Computed values

* GeYSb3Te7 (space group P3m1): rev-vdW-DF2 unit cell volume (12 atoms) 383.5 Å³